DFT results

Copper dissolved at low concentration in Hf3AlN (Cmcm) was studied in r²SCAN (remark: it replaces Al; with a chemical potential of -1.05 eV for the replaced atom), where its heat of solution from its element equals -0.27 eV. Strontium dissolved at low concentration in Ir3Si (I4/mcm) was studied in r²SCAN (remark: it replaces Ir; with a chemical potential of 0.0 eV for the replaced atom), where its heat of solution from its element equals 2.92 eV. Within r²SCAN, a dilute O solute on N's site in rock-salt TiN (Fm-3m) (remark: with a chemical potential of -2.92 eV for the replaced atom) is found to have a heat of solution from its element of -4.61 eV. Phosphorus dissolved at low concentration in Sc4GeS2 (Cmcm) was studied in r²SCAN (remark: it replaces Ge; with a chemical potential of -2.45 eV for the replaced atom), where its heat of solution from its element equals -3.62 eV. A dilute Co solute in AlTi7N8 (Fm-3m) was studied in r²SCAN (remark: it replaces Al; with a chemical potential of -2.23 eV for the replaced atom), where its heat of solution from its element equals -0.20 eV. Within r²SCAN, a dilute Si solute in SrPtIn (Pnma) (remark: it replaces In; with a chemical potential of -0.7 eV for the replaced atom) is found to have a heat of solution from its element of -0.46 eV. A dilute Ba solute in Co2FeAl (Fm-3m) was studied in r²SCAN (remark: it replaces Al; with a chemical potential of -1.12 eV for the replaced atom), where its heat of solution from its element equals 5.80 eV. Tellurium dissolved at low concentration in InBi (P4/nmm) was studied in r²SCAN+rVV10 (remark: it replaces Bi; with a chemical potential of -0.05 eV for the replaced atom), where its heat of solution from its element equals -0.68 eV. Within r²SCAN, tin dissolved at low concentration in Co3B (Pnma) (remark: it replaces Co; with a chemical potential of 0.0 eV for the replaced atom) is found to have a heat of solution from its element of 1.79 eV. Within r²SCAN, dilute B_{C} in Mo2Ga2C (P6_3/mmc) (remark: with a chemical potential of -0.13 eV for the replaced atom) is found to have a heat of solution from its element of -0.53 eV. A dilute Sn solute in Mo2C (Pbcn) was studied in r²SCAN (remark: it replaces Mo; with a chemical potential of -0.08 eV for the replaced atom), where its heat of solution from its element equals 3.09 eV. Dilute B_{N} in Ti3SiN2 (P6_3/mmc) was studied in r²SCAN (remark: with a chemical potential of -2.68 eV for the replaced atom), where its heat of solution from its element equals -0.20 eV. A dilute Pd solute in YMgAg (P-62m) was studied in r²SCAN (remark: it replaces Ag; with a chemical potential of -0.63 eV for the replaced atom), where its heat of solution from its element equals -1.84 eV. Within r²SCAN, sulfur dissolved at low concentration in Cr2B (Fddd) (remark: it replaces B; with a chemical potential of -0.85 eV for the replaced atom) is found to have a heat of solution from its element of 0.40 eV. Within r²SCAN, germanium dissolved at low concentration in hexagonal close-packed Zr (remark: it replaces Zr) is found to have a heat of solution from its element of -1.11 eV, a heat of solution at saturation of 1.31 eV, a change of volume of -12.4 Å³ per solute atom and a strongest binding with a neighbouring vacancy of 0.21 eV. Within r²SCAN, silicon dissolved at low concentration in Ti8CN7 (Fm-3m) (remark: it replaces Ti; with a chemical potential of -2.24 eV for the replaced atom) is found to have a heat of solution from its element of 1.73 eV. A dilute Au solute in HfTi7N8 (Fm-3m) was studied in r²SCAN (remark: it replaces N; with a chemical potential of -2.92 eV for the replaced atom), where its heat of solution from its element equals 4.19 eV. Aluminum dissolved at low concentration in AlB2-type TaB2 was studied in r²SCAN (remark: it replaces Ta; with a chemical potential of -1.32 eV for the replaced atom), where its heat of solution from its element equals 0.73 eV. Within r²SCAN, molybdenum dissolved at low concentration in YPd5Al2 (I4/mmm) (remark: it replaces Y; with a chemical potential of -2.23 eV for the replaced atom) is found to have a heat of solution from its element of 1.84 eV. Within r²SCAN+rVV10, manganese dissolved at low concentration in La3TiBi5 (P6_3/mcm) (remark: it replaces Ti; with a chemical potential of -0.76 eV for the replaced atom) is found to have a heat of solution from its element of 0.23 eV. Aluminum dissolved at low concentration in ordered Zr0.25Ti0.75N (Pm-3m) was studied in r²SCAN (remark: it replaces Zr; with a chemical potential of -2.88 eV for the replaced atom), where its heat of solution from its element equals -1.83 eV. Within r²SCAN, ruthenium dissolved at low concentration in WC-type MoN (remark: it replaces Mo; with a chemical potential of 0.0 eV for the replaced atom) is found to have a heat of solution from its element of 1.57 eV. Within r²SCAN, a dilute Si solute in Mo15S19 (P63/m) (remark: it replaces S; with a chemical potential of -1.47 eV for the replaced atom) is found to have a heat of solution from its element of 0.85 eV. Antimony dissolved at low concentration in V3CP (Cmcm) was studied in r²SCAN (remark: it replaces P; with a chemical potential of -1.99 eV for the replaced atom), where its heat of solution from its element equals 1.09 eV. Ruthenium dissolved at low concentration in Mn2Al3 (P4_132) was studied in r²SCAN (remark: it replaces Mn; with a chemical potential of -0.49 eV for the replaced atom), where its heat of solution from its element equals -1.35 eV. Germanium dissolved at low concentration in tetragonal WSi2 (I4/mmm) was studied in r²SCAN (remark: it replaces Si; with a chemical potential of -0.46 eV for the replaced atom), where its heat of solution from its element equals 0.35 eV. Within r²SCAN, cobalt dissolved at low concentration in Ca2RhCu3 (R-3m) (remark: it replaces Cu; with a chemical potential of -0.16 eV for the replaced atom) is found to have a heat of solution from its element of 0.44 eV.